Computed values

formula & space group & theory & net moment [μB per atom] \\
\hline
MnGeN2 & P63/mmc, no. 194 & HSE06 & 0.75 \\
MgMn3(P2O7)2 & P21/c & r2SCAN+U & 0.23 \\